DFT results

According to PBE+U, Li2V3BiO8 in C2/c has a conventional cell volume (56 atoms) of 711.2 Å³.
According to r2SCAN+rVV10, KBr₂ in C2/m has a conventional cell volume of 431.4 Å³, a number of atoms in the cell of 12 and a volume per atom of 35.95 Å³.
According to GGA-PBE, elemental bismuth-V has a conventional cell volume of 63.07 Å³ and a number of atoms in the cell of 2.
According to r²SCAN, V₁₂AuAg₁₁F₇₂ in P2/m has a conventional cell volume (Z = 1) of 1370 Å³.
At the GGA-PBE level, Ti₂Ni₂N₃F₃ in R3 shows a conventional cell volume (hexagonal axes, Z = 3) of 344.5 Å³.
At the r²SCAN level, V₂Co₄Si₃Ge in Amm2 shows a conventional cell volume of 257.2 Å³ and a number of formula units Z of 2.
At the r²SCAN level, calcite-type ferric borate shows a conventional cell volume (hexagonal axes, Z = 6) of 268.2 Å³ and a volume per atom of 8.940 Å³.
At the PET-OMat-S+D3(BJ) (machine-learned potential) level, Hg₄ZnMgTe₆ in Cm shows a conventional cell volume of 803.6 Å³ and a number of formula units Z of 2.